Calculated properties

We ran r²SCAN+rVV10 on C4H7LiO6 (space group P21/c) and found that its formation energy is -0.97 eV atom⁻¹.
We ran rev-vdW-DF2 on TaSe3 (space group P21/m) and found that its formation energy is -0.67 eV atom⁻¹.